DFT results

[PBE] tetragonal Ge3 Ru2 (space group I4/mmm) (remark: another spin order may be lower): magnetic moment = 1.04 μB per formula unit
[HSE06] Rb2NaHoF6 (space group I4/m) (remark: 4f moments left out): net moment per formula unit = 0.00 μB
[HSE06] orthorhombic Mn1 Pd5 (space group Amm2): total magnetic moment = 0.43 μB/formula unit
[LDA] Fe2SnSi (space group P-6m2) (remark: another spin order may be lower): net magnetic moment = 2.30 μB per formula unit
[r2SCAN+U] Pr2Mn2O7 (space group Fd-3m) (remark: 4f moments left out): magnetic moment = 6.00 μB/formula unit
[r²SCAN] PdPtSi2 (space group Pmn21): net moment per formula unit = 0.00 μB
[GAM] monoclinic Co1 Fe3 Ni1 Pd1 (space group Pm) (remark: another spin order may be lower): net moment = 11.28 μB/formula unit
[r2SCAN+rVV10] tetragonal Cl4 O1 U1 (space group I4/m): net magnetic moment = 0.00 μB/formula unit